Computed values

Within r²SCAN+rVV10, GdCuSnTe3 (Cmcm) is found to have an EFG V$_{zz}$ (Gd) of -5.16 ×10²¹ V/m², an asymmetry parameter η of the Gd EFG tensor of 0.08, a Gd quadrupolar coupling magnitude of 158 MHz, a highest-frequency Gd NQR line of 79.3 MHz, an EFG V$_{zz}$ (Cu) of 0.53 ×10²¹ V/m² and an asymmetry parameter η of the Cu EFG tensor of 0.29.
Hf2NiP (P21/m) was studied in DFT (r2SCAN), where its EFG V$_{zz}$ (Ni) equals -3.57 ×10²¹ V/m², its asymmetry parameter η of the Ni EFG tensor equals 0.31, its Ni quadrupolar coupling magnitude equals 14.0 MHz, its highest-frequency Ni NQR line equals 7.11 MHz, its EFG V$_{zz}$ (P) equals 1.02 ×10²¹ V/m² and its asymmetry parameter η of the P EFG tensor equals 0.24.
KTlV$_2$O$_6$ (C2/c) was studied in DFT (r2SCAN), where its EFG V$_{zz}$ (K) equals 0.84 ×10²¹ V/m², its asymmetry parameter η of the K EFG tensor equals 0.93, its K quadrupolar coupling magnitude equals 1.23 MHz, its highest-frequency K NQR line equals 0.698 MHz, its EFG V$_{zz}$ (Tl) equals 8.60 ×10²¹ V/m² and its asymmetry parameter η of the Tl EFG tensor equals 0.88.
Within DFT (r2SCAN), SrAgGa2 (R-3m) is found to have an EFG V$_{zz}$ (Ga) of 0.90 ×10²¹ V/m², an asymmetry parameter η of the Ga EFG tensor of 0.00, a Ga quadrupolar coupling magnitude of 3.72 MHz and a highest-frequency Ga NQR line of 1.86 MHz.
Within DFT (r2SCAN), Pd2Au2Zn7 (C2/m) is found to have an EFG V$_{zz}$ (Pd) of 3.76 ×10²¹ V/m², an asymmetry parameter η of the Pd EFG tensor of 0.94, a Pd quadrupolar coupling magnitude of 60.1 MHz and a highest-frequency Pd NQR line of 16.0 MHz.
Rb$_2$Cu$_4$Cm$_4$S$_9$ (C2/m) was studied in DFT (r2SCAN), where its EFG V$_{zz}$ (Rb) equals -3.18 ×10²¹ V/m², its asymmetry parameter η of the Rb EFG tensor equals 0.68, its Rb quadrupolar coupling magnitude equals 10.3 MHz and its highest-frequency Rb NQR line equals 5.50 MHz.
Within DFT (r2SCAN), Cu$_2$MgO$_4$ (Pbcm) is found to have an EFG V$_{zz}$ (Cu) of -13.0 ×10²¹ V/m², an asymmetry parameter η of the Cu EFG tensor of 0.09, a Cu quadrupolar coupling magnitude of 69.0 MHz, a highest-frequency Cu NQR line of 34.5 MHz, an EFG V$_{zz}$ (Mg) of 1.28 ×10²¹ V/m² and an asymmetry parameter η of the Mg EFG tensor of 0.93.
Gd$_2$TeI$_2$ (R$\bar{3}$m) was studied in r²SCAN+rVV10, where its EFG V$_{zz}$ (Gd) equals 1.11 ×10²¹ V/m², its asymmetry parameter η of the Gd EFG tensor equals 0.97, its Gd quadrupolar coupling magnitude equals 34.1 MHz, its highest-frequency Gd NQR line equals 19.5 MHz, its EFG V$_{zz}$ (Te) equals 1.60 ×10²¹ V/m² and its asymmetry parameter η of the Te EFG tensor equals 0.15.
Within r²SCAN+rVV10, C$_{14}$H$_{14}$N$_4$O$_2$ (P2$_1$/c) is found to have an EFG V$_{zz}$ (O) of -14.8 ×10²¹ V/m², an asymmetry parameter η of the O EFG tensor of 0.26, an O quadrupolar coupling magnitude of 9.16 MHz and a highest-frequency O NQR line of 2.71 MHz.
C14H18CdO12S2 (P-1) was studied in r²SCAN+rVV10, where its EFG V$_{zz}$ (Cd) equals 5.31 ×10²¹ V/m², its asymmetry parameter η of the Cd EFG tensor equals 0.44, its EFG V$_{zz}$ (S) equals -20.7 ×10²¹ V/m², its asymmetry parameter η of the S EFG tensor equals 0.23, its S quadrupolar coupling magnitude equals 34.7 MHz and its highest-frequency S NQR line equals 17.5 MHz.
Within DFT (r2SCAN), BaPd$_2$S$_3$ (P4$_1$2$_1$2) is found to have an EFG V$_{zz}$ (Ba) of -3.72 ×10²¹ V/m², an asymmetry parameter η of the Ba EFG tensor of 0.96, a Ba quadrupolar coupling magnitude of 21.2 MHz and a highest-frequency Ba NQR line of 12.1 MHz.
Y$_4$Rh$_3$Ag (P4/mmm) was studied in DFT (r2SCAN), where its EFG V$_{zz}$ (Ag) equals 1.87 ×10²¹ V/m² and its asymmetry parameter η of the Ag EFG tensor equals 0.00.
Within r²SCAN+rVV10, La$_2$PI$_2$ (P$\bar{3}$m1) is found to have an EFG V$_{zz}$ (La) of -0.79 ×10²¹ V/m², an asymmetry parameter η of the La EFG tensor of 0.00, a La quadrupolar coupling magnitude of 3.94 MHz, a highest-frequency La NQR line of 0.844 MHz, an EFG V$_{zz}$ (P) of 0.46 ×10²¹ V/m² and an asymmetry parameter η of the P EFG tensor of 0.00.
ordered In$_{0.75}$Ga$_{1.25}$O$_3$ (Ia$\bar{3}$d) was studied in DFT (r2SCAN), where its EFG V$_{zz}$ (In) equals 5.76 ×10²¹ V/m², its asymmetry parameter η of the In EFG tensor equals 0.94, its In quadrupolar coupling magnitude equals 108 MHz, its highest-frequency In NQR line equals 16.6 MHz, its EFG V$_{zz}$ (O) equals 3.32 ×10²¹ V/m² and its asymmetry parameter η of the O EFG tensor equals 0.20.
EuRu$_2$P$_2$ (I4/mmm) was studied in DFT (r2SCAN), where its EFG V$_{zz}$ (Eu) equals -8.65 ×10²¹ V/m², its asymmetry parameter η of the Eu EFG tensor equals 0.00, its Eu quadrupolar coupling magnitude equals 189 MHz, its highest-frequency Eu NQR line equals 56.7 MHz, its EFG V$_{zz}$ (Ru) equals 4.56 ×10²¹ V/m² and its asymmetry parameter η of the Ru EFG tensor equals 0.00.
FrKAu2 (Amm2) was studied in DFT (r2SCAN), where its EFG V$_{zz}$ (Fr) equals 5.89 ×10²¹ V/m², its asymmetry parameter η of the Fr EFG tensor equals 0.42, its EFG V$_{zz}$ (K) equals -1.31 ×10²¹ V/m², its asymmetry parameter η of the K EFG tensor equals 0.63, its K quadrupolar coupling magnitude equals 1.90 MHz and its highest-frequency K NQR line equals 1.01 MHz.